| compound | symmetry | functional | result |
|---|---|---|---|
| hcp Cd | - | DFT (PBEsol) | unit cell volume 41.74 Å³; number of atoms in the cell 2; volume per atom 20.87 Å³ |
| BaSrRhGe | R3m, #160 | r2SCAN meta-GGA | unit cell volume (hexagonal axes) 423.4 Å³; number of atoms in the cell 12 |
| Nb3Pd | Cmmm, #65 | r2SCAN+SOC | unit cell volume 136.8 Å³; number of formula units Z 2 |
| La2Al3Ga | Pmm2, #25 | DFT (PBEsol) | unit cell volume 145.1 Å³; number of atoms in the cell 6 |
| Sr2Pt | R-3m, #166 | r2SCAN meta-GGA | unit cell volume (hexagonal axes) 349.8 Å³; number of formula units Z 3 |
| Sr3LaAl8 | Pmma, #51 | BEEF-vdW | unit cell volume (24 atoms) 593.8 Å³ |
| AlGa | Cm | HSE06 hybrid DFT | unit cell volume 536.6 Å³; number of atoms in the cell 24 |
| Ga2SeI4 | I4/mmm, #139 | PET-OMAD-S (machine-learned potential) | unit cell volume 476.9 Å³; number of atoms in the cell 14; volume per atom 34.07 Å³ |
| V4AuGeC2 | P-6m2, #187 | r2SCAN meta-GGA | unit cell volume 96.64 Å³; number of formula units Z 1 |
| Al3Cu | I4/mmm, #139 | PBE+D3(BJ) | unit cell volume 116.1 Å³; number of formula units Z 2; volume per atom 14.52 Å³ |
| GeSb2Te4 | I-4m2, #119 | DFT-LDA | unit cell volume 427.9 Å³; number of formula units Z 2; volume per atom 30.56 Å³ |
| CoPtPdCu | F-43m, #216 | EAM (force field) | unit cell volume 203.7 Å³; number of atoms in the cell 16 |
| Al6GaSb3As4 | R3m, #160 | GAM | unit cell volume (hexagonal axes, 42 atoms) 1136 Å³; volume per atom 27.04 Å³ |
| Fe3PdNi6 | P21/m, #11 | PET-OMat-S (machine-learned potential) | unit cell volume (20 atoms) 231.6 Å³ |
| InB5N4P2 | Amm2 | rev-vdW-DF2 | unit cell volume (24 atoms) 303.5 Å³ |
| PbSnO2Se | P4/mmm | SevenNet-l3i5 (machine-learned potential) | unit cell volume (5 atoms) 94.24 Å³ |
| Pt4Mg3In5 | P-43m, #215 | DFT (PBEsol) | unit cell volume 252.0 Å³; number of atoms in the cell 12; volume per atom 21.00 Å³ |
| CdHgSSe | P3m1, #156 | r2SCAN+rVV10 | unit cell volume 323.8 Å³; number of atoms in the cell 12 |
| Mg5S4Se | C2/m, #12 | PET-OMat-S (machine-learned potential) | unit cell volume (20 atoms) 368.9 Å³ |
| trigonal Te | P3121 | PBE+D3(BJ) | unit cell volume (3 atoms) 96.22 Å³; volume per atom 32.07 Å³ |
| NaCa4SiS4 | Pban | r2SCAN meta-GGA | unit cell volume (Z = 8) 1842 Å³; volume per atom 23.02 Å³ |
| RbZnAs | P4/nmm, #129 | DFT (PBEsol) | unit cell volume (6 atoms) 152.5 Å³ |
| K3Ta2AsSe11 | Cc, #9 | DFT (PBEsol) | unit cell volume (68 atoms) 1856 Å³ |
| LiBO2 | Pc, #7 | r2SCANh | unit cell volume 70.48 Å³; number of atoms in the cell 8 |